Q: What does r²SCAN+U give for orthorhombic NiBi2O6 (No. 58)?
A: The phonon band center is 329 cm⁻¹, the Debye temperature θD from the average phonon frequency is 631 K, the widest phononic band gap is 46 cm⁻¹, the phonon zero-point energy EZP is 61.2 meV atom⁻¹ and the heat capacity per unit mass at constant volume and 298 K is 0.311 kJ/(kg K).